r²SCAN+U predicts that V2O5 (I213) has a cell volume V of 798.6 Å³ and a number of formula units Z of 4.
r2SCAN gives IrCo4Ag (P3m1) a conventional cell volume of 75.76 Å³ and a number of atoms in the cell of 6.
r2SCAN predicts that HfNi4Cu (F-43m) has a unit cell volume of 292.4 Å³, a number of formula units Z of 4 and a volume per atom of 12.18 Å³.
r²SCAN+U predicts that KAg23Ni7InF48 (P-1) has a unit cell volume (80 atoms) of 1088 Å³ and a volume per atom of 13.60 Å³.
PBEsol gives CsInBr2 (R-3m) a unit-cell volume (hexagonal axes) of 481.6 Å³ and a number of atoms in the cell of 12.
r²SCAN+rVV10 gives Sr4Ge3N2 (P21/m) a volume of the conventional unit cell (Z = 2) of 422.6 Å³.
SevenNet-0+D3(BJ) (machine-learned potential) gives NbSe2H (R3m) a cell volume V (hexagonal axes, 12 atoms) of 219.0 Å³.
r²SCAN+D3(BJ)-ATM predicts that InSiGe2C3N (Pm) has a unit-cell volume (Z = 1) of 97.50 Å³.